MgIr2Si [Fm-3m] was studied in PET-OMat-S (machine-learned potential), where its unit cell volume equals 219.2 Å³ and its number of formula units Z equals 4.
Within r²SCAN+rVV10, NaAlVO4F [C2/c] is found to have a unit cell volume (32 atoms) of 362.2 Å³.
Within r²SCAN+U, NaFe2(PO4)2 [Pmma] is found to have a unit cell volume of 287.8 Å³, a number of formula units Z of 2 and a volume per atom of 11.07 Å³.
Within DFT-PBE, Tb2Ni3Zn4Ga5 [Cmcm] is found to have a unit cell volume of 892.6 Å³ and a number of atoms in the cell of 56.
Within DFT-PBEsol, Hf5Pt3 [P-4m2] is found to have a unit cell volume of 144.7 Å³ and a number of formula units Z of 1.
Within DFT-r2SCAN, MnAlPa2O8 [C2/m] is found to have a unit cell volume of 303.6 Å³ and a number of atoms in the cell of 24.
Within PET-OMat-S (machine-learned potential), ZrNbN2 [P-3m1] is found to have a unit cell volume (4 atoms) of 47.55 Å³ and a volume per atom of 11.89 Å³.
TiV4W [F-43m] was studied in SevenNet-l3i5 (machine-learned potential), where its unit cell volume (24 atoms) equals 352.5 Å³.
Within DFT-PBEsol, InAlAsBi [P-4m2] is found to have a unit cell volume (Z = 2) of 238.5 Å³.
LaAl2Ge2 [P-3m1] was studied in MACE-MPA-0 (machine-learned potential), where its unit cell volume equals 113.4 Å³ and its number of formula units Z equals 1.
Within DFT-r2SCAN, Rb2NiSe3 [Cmcm] is found to have a unit cell volume (Z = 4) of 723.4 Å³.
Zn3CdTe4 [P-43m] was studied in PET-OMAD-S (machine-learned potential), where its unit cell volume (8 atoms) equals 236.0 Å³ and its volume per atom equals 29.50 Å³.
RuFe3Si4 [R3] was studied in DFT-PBE, where its unit cell volume (hexagonal axes) equals 279.1 Å³, its number of formula units Z equals 3 and its volume per atom equals 11.63 Å³.
Within EAM (force field), Ni4Al [Imma] is found to have a unit cell volume of 242.9 Å³ and a number of formula units Z of 4.
Within DFT-PBEsol, MnGaAl [P42/mmc] is found to have a unit cell volume (Z = 2) of 92.43 Å³.
Within DFT-r2SCAN, CaCuN [P4/mmm] is found to have a unit cell volume of 45.87 Å³, a number of formula units Z of 1 and a volume per atom of 15.29 Å³.
Within PET-OMat-S (machine-learned potential), TaWCr2C4 [C2/m] is found to have a unit cell volume (Z = 2) of 158.3 Å³.
AuCu3-type LuPd3 was studied in DFT-r2SCAN, where its unit cell volume (Z = 1) equals 66.40 Å³.
Within DFT-PBEsol, Mn5Ru [Amm2] is found to have a unit cell volume (Z = 2) of 130.5 Å³.
Within PBE+D3(BJ), CuI [P3m1] is found to have a unit cell volume of 309.2 Å³, a number of atoms in the cell of 12 and a volume per atom of 25.77 Å³.
Within DFT-PBEsol, LiBeP [P4/nmm] is found to have a unit cell volume (Z = 2) of 76.35 Å³.
Within PET-OMat-S (machine-learned potential), PdPt3Si4 [Pm] is found to have a unit cell volume of 122.1 Å³, a number of formula units Z of 1 and a volume per atom of 15.26 Å³.
Within SevenNet-0 (machine-learned potential), SrCaRu2O6 [P4/mmm] is found to have a unit cell volume (10 atoms) of 123.9 Å³.
Cs2Sn2Br5Cl [Pmc21] was studied in PET-OMAD-S+D3(BJ) (machine-learned potential), where its unit cell volume equals 655.9 Å³, its number of formula units Z equals 2 and its volume per atom equals 32.80 Å³.